DFT results

Within DFT (r2SCAN), the ruthenium 3d core state in 4H-BaRuO₃ (space group P6₃/mmc) (reference: ruthenium, in space group 194) is found to have a binding energy from the Fermi level of 280.78 eV, a binding energy shift of 0.78 eV, an initial state part of the shift of 1.21 eV and a screening part of the shift of -0.43 eV.
FeCoRuGa (space group F4̄3m) was studied in DFT (r2SCAN), where its nearest neighbours (Co–Ga) equals 2.53 Å, its nearest neighbours (Fe–Co) equals 2.53 Å and its nearest neighbours (Fe–Ru) equals 2.53 Å.
Within MS-PBEl, MgNi₂Ga (space group P4/mmm) (remark: doubtful: it includes the strain energy of another functional's geometry) is found to have a formation energy of -0.32 eV/atom.
WNi₂Pt₆ (space group C2/m) was studied in DFT (r2SCAN), where its volume equals 14.3 Å³/atom.
Within DFT (PBEsol), Mg₄HfAg₅ (space group P4/mmm) is found to have a density of states within about 0.2 eV of the Fermi level of 0.476 states/eV per atom.
Within SG4, ZrTiTa₁₀ (space group C2/m) is found to have a theoretical band gap of 0.00 eV.
Within HSE06+SOC, electrons in BaSrHfSnO6 (space group F-43m) is found to have a Seebeck coefficient at 900 K (doping 1e+18 per cm³) of -507 μV/K, a Seebeck coefficient at 900 K (doping 1e+19 per cm³) of -311 μV/K and a Seebeck coefficient at 900 K (doping 1e+20 per cm³) of -140 μV/K.
Within r2SCAN+U, Ca₂MgFeSi₄O₁₂ (space group C2) is found to have an electrons per atom (filled shells, Fe 3d) of 6.2, a band centre from the valence band top (filled shells, Fe 3d) of -3.26 eV, an electrons per atom (filled shells, Si 3p) of 0.9, a band centre from the valence band top (filled shells, Si 3p) of -6.72 eV, an electrons per atom (filled shells, O 2p) of 5.2 and a band centre from the valence band top (filled shells, O 2p) of -4.93 eV.
Co₄Al₁₃ (space group C2/m) was studied in DFT (r2SCAN), where its bulk modulus equals 130 GPa.
Y₂Pd₃Al (space group P6₃/mmc) was studied in DFT (r2SCAN), where its mean Bader charge (Y) equals 1.61 e, its mean Bader charge (Pd) equals -1.42 e and its mean Bader charge (Al) equals 1.04 e.
Within r2SCAN+rVV10, K₂HgSiTe₄ (space group I4̄2m) is found to have a nearest neighbours (Si–Te) of 2.55 Å, a nearest neighbours (Hg–Te) of 2.87 Å and a nearest neighbours (K–Te) of 3.52 Å.
Within r2SCAN+rVV10, Ba₄Pt₂Bi₅ (space group P2/m) is found to have an interband ε2 (3 eV) of 9.8 and an interband ε2 (5 eV) of 6.3.
Within DFT (r2SCAN), VNiSb (space group F-43m) is found to have a theoretical band gap of 0.00 eV.
Within r2SCAN+rVV10, C14H13N3O4S (space group P-1) is found to have an electrons per atom (filled shells, N 2p) of 3.0, a band centre from the valence band top (filled shells, N 2p) of -5.77 eV, an electrons per atom (filled shells, S 3p) of 1.5 and a band centre from the valence band top (filled shells, S 3p) of -7.35 eV.
Within r2SCAN+rVV10, tetragonal BiOBr (space group P4/nmm) (at 600 K) is found to have a lattice thermal conductivity of 1.7 W/(m K), an isotopically pure lattice thermal conductivity of 1.7 W/(m K), a lattice thermal conductivity in 100 nm grains of 1.5 W/(m K), a lattice thermal diffusivity of 0.88 mm²/s, an isochoric heat capacity of 1.93 MJ/(m³ K) and a heat capacity weighted anharmonic linewidth percent of frequency of 7.7.
Fe₄CoNi₇ (space group P1̄) was studied in DFT (r2SCAN), where its nearest neighbours (Fe–Co) equals 2.44 Å, its nearest neighbours (Fe–Ni) equals 2.45 Å and its nearest neighbours (Ni–Ni) equals 2.46 Å.